Simulation summary

- monoclinic As4Co3Ni [Pm]: r²SCAN net magnetic moment 0.24 μB per atom
- C2H6F3NOSi [P21/c]: r²SCAN+rVV10 field gradient Vzz (N) 11.8 ×10²¹ V/m², field gradient's asymmetry (N) 1, quadrupole coupling size (N) 5.82 MHz, highest NQR line (N) 5.82 MHz, field gradient Vzz (Si) -2.07 ×10²¹ V/m², field gradient's asymmetry (Si) 0.15
- Te2SO7 [Pmn21], interstitial O, in the growth that favours it most: r²SCAN+rVV10 with HSE06 band edges (remark: The perfect crystal gains by a distortion that a defect or a carrier set off in another calculation, so it is probably unstable at 0 K, and these numbers are for the undistorted form) formation energy with Fermi level at valence band top (charge +1) 1.68 eV, formation energy with Fermi level at valence band top (charge 0) 2.77 eV, formation energy with Fermi level at valence band top (charge -2) 6.08 eV
- Rb2IrTe3O12 [C2/m]: r²SCAN energy above hull 0.0 meV/atom, cohesive energy 4.02 eV/atom, density 6.00 g/cm³, formation energy with spin-orbit coupling -1.259 eV/atom
- trigonal CuO2Se2Sr2Zn [P3m1], for T = 300 K: r²SCAN lattice thermal conductivity (a) 4.8 W/(m K), lattice thermal conductivity (b) 4.8 W/(m K), lattice thermal conductivity (c) 1.8 W/(m K)
- YAgSnTe3 [P21/m]: r²SCAN+rVV10 volume 30.0 Å³ per atom
- triclinic sodium dichromate (Na2Cr2O7) [P-1], (0 0 1) facet, terminated by Na over Na and 3 O, from the bulk band edges: HSE surface ionization energy 7.79 eV
- tetragonal Ir2Rh5Zn [I4/mmm]: r²SCAN mean interband ε2 from 800 to 2500 nm 112
- CsHgCoH6 [P312], at 3 GPa: DD-RSH-CAM theoretical smallest direct gap 4.380 eV
- Sr4PtTi3O12 [P4/m]: r²SCAN (remark: without LO-TO splitting) highest zone-center phonon frequency 825 cm⁻¹
- orthorhombic ordered Zr0.25Ti0.75O2 [C222]: HSE (remark: without LO-TO splitting) highest zone-center phonon frequency 849 cm⁻¹
- monoclinic Ba2O3Zn [C2/c], Ba vacancy, 8f site at (0.23, 0.21, 0.35), most favorable growth conditions for the defect: r²SCAN with HSE06 band edges (remark: further charges may be stable) formation energy with Fermi level at valence band top (charge -1) 3.34 eV, formation energy with Fermi level at valence band top (charge -2) 4.29 eV
- tetragonal CrNb6V [I4/mmm]: r²SCAN + spin-orbit coupling orbital moments (spins along c, V) -0.036 μB, orbital moments (spins along c, Cr) -0.034 μB, orbital moments (spins along a, Cr) -0.035 μB
- CsV4Se8O24Cl [I4]: r²SCAN+U electron mass (in the ab plane) 28 m_e, electron mass (along c) 1.9 m_e
- tetragonal AlGaMgSe4 [I-4], holes: r²SCAN + spin-orbit coupling Seebeck coefficient at 300 K (doping 1e+18 per cm³) 634 μV/K, Seebeck coefficient at 300 K (doping 1e+19 per cm³) 436 μV/K, Seebeck coefficient at 300 K (doping 1e+20 per cm³) 247 μV/K, Seebeck coefficient at 300 K (doping 1e+21 per cm³) 104 μV/K
- bixbyite scandium oxide [Ia-3], interstitial H diffusion, 1+ charge state: r²SCAN migration barrier (in all three dimensions) 0.93 eV